Simulation summary

We ran r²SCAN+rVV10 on Ac2NSeBr (space group C2/m) and found that its energy above hull (E_hull) is 48 meV per atom, its E_coh per atom is 5.42 eV atom⁻¹, its mass per unit volume is 7.04 g/cm3 and its ΔHf (incl. SOC) is -2.081 eV atom⁻¹.

When CaIrO4 (space group P21) is calculated with r²SCAN, the energy above hull (E_hull) is 55 meV per atom, the E_coh per atom is 5.02 eV atom⁻¹, the mass per unit volume is 6.71 g/cm3 and the ΔHf (incl. SOC) is -1.611 eV atom⁻¹.